Simulation summary

Q: What does r2SCAN+rVV10 give for monoclinic silver tellurite (C2/m, No. 12)?
A: The density of states effective mass of holes is 4.7 m₀, the valence band effective density of states Nv at 300 K is 2.6e+20 cm^-3 and the energy offset between the first and second valence bands is 0.02 eV.

Q: What does DD-RSH-CAM give for Ti on In's site in ZnInGaO4 (R3m) (remark: further charges may be stable)?
A: The (1+/0) charge transition level above the VBM is 3.49 eV.

Q: What does r2SCAN+SOC give for monoclinic RaIn2O4 (P21/m, No. 11)?
A: The valence-band spin-splitting energy is 0.00 meV, the valence-band spin-splitting constant is 0.00 eV Å, the conduction-band spin splitting Δc is 0.00 meV and the spin-splitting coefficient α for conduction electrons is 0.00 eV Å.

Task: estimate the PET-MAD-S 1.6 (machine-learned potential) result for delafossite copper indium oxide (+1.2% shear deformation between [11-20] and [1-100]).
Answer: softest optical mode frequency at q = 0 (negative if unstable) 123.5 cm-1

Q: What does r2SCAN+rVV10 give for monoclinic RbNbCl6 (C2/c, No. 15)?
A: The modulus of rigidity is 9.4 GPa, the Young's modulus is 23.7 GPa, the Poisson's ratio σ is 0.26, the crystallographic density Dx is 3.05 g/cm^3, the bulk modulus B is 16.3 GPa and the universal anisotropy index (5G_V/GR + KV/KR − 6) is 0.21.

Task: estimate the r2SCAN+rVV10 result for monoclinic Rb2HfCl4F2 (C2/m, No. 12).
Answer: atomisation energy per atom including spin-orbit effects 4.46 eV per atom

Task: estimate the r2SCAN+rVV10 result for an Ag(111)/spinel-structured ZnAl2O4(001) stack (remark: this method failed a lab check: a work of adhesion's change between two substrates).
Answer: separation work 0.71 J/m², work of adhesion Wad (at most 2γ_metal) 0.71 J/m² and equilibrium contact angle 115 °

Task: estimate the HSE06 hybrid DFT result for monoclinic tungsten trioxide (P21/c, No. 14).
Answer: computed direct band gap 3.11 eV, computed band-gap energy (incl. SOC) 3.09 eV and computed minimum vertical band gap in the presence of SOC 3.09 eV
In experiments on WO3 (monoclinic, P21/c), the band gap is 2.8 eV. In experiments on WO3 (phase not stated), the band gap is 2.8 eV (indirect, approximate).

Task: estimate the r2SCAN meta-GGA result for MgFeSb (P4/nmm).
Answer: DOS at the Fermi level (SOC included) 0.09 per eV per atom

Q: What does HSE06 hybrid DFT give for chalcopyrite zinc tin arsenide (biaxial ε∥ = -1%, (001) plane)?
A: The computed direct gap Eg,dir is 0.683 eV, the ΔE vs. the undeformed cell is 1.567 meV atom⁻¹ and the mean in-plane stress σ∥ (positive = tensile) is -0.986 GPa.
In experiments on unstrained ZnSnAs2 (I-42d), the band gap is 0.7 eV.

Q: What does r2SCAN meta-GGA give for monoclinic Zr2Se3 (C2/c, No. 15)?
A: The ρλ along the worst axis is 47.3 ×10⁻¹⁶ Ω m².

Task: estimate the r2SCAN meta-GGA result for hexagonal CoPd6PtSi4 (P-62m, No. 189).
Answer: volume per atom 14.0 Å3/atom

Task: estimate the r2SCAN+rVV10 with HSE06 band edges result for a Ta(110)/rock salt-structured CaO(001) stack.
Answer: n-type barrier height 1.19 eV

Q: What does HSE06+SOC give for electrons in Li8Pb3 (R-3m)?
A: The thermopower at 300 K for a doping level of 1e+18 cm⁻³ is 1 μV/K, the thermopower at 300 K for a doping level of 1e+19 cm⁻³ is 1 μV/K, the thermopower at 300 K for a doping level of 1e+20 cm⁻³ is 1 μV/K and the thermopower at 300 K for a doping level of 1e+21 cm⁻³ is 2 μV/K.

Task: estimate the rev-vdW-DF2 result for Pd3Si2S6 (R-3m).
Answer: crystallographic density Dx 3.19 g/cm^3 and E_compound − E_competing phases 149 meV atom⁻¹

Task: estimate the r2SCAN meta-GGA result for orthorhombic Y2RuRhGe2 (Pmc21, No. 26).
Answer: ε2^inter(3 eV) 13 and ε2^inter(5 eV) 9.2